Simulation summary

Mo3 N6 Y1 [P63/mcm, #193]
functional: DFT (r2SCAN)
cell volume: 254.6 Å³
number of atoms in the cell: 20

O2 Pt1 Zn1 [Pc, #7]
functional: DFT (r2SCAN)
cell volume: 289.0 Å³
number of atoms in the cell: 24
volume per atom: 12.04 Å³

Ga1 Se2 [I41, #80]
functional: DFT (r2SCAN)
cell volume (24 atoms): 659.0 Å³

Ag1 F5 Ni1 [C2/c, #15]
functional: r2SCAN+U
cell volume: 369.0 Å³
number of atoms in the cell: 28
volume per atom: 13.18 Å³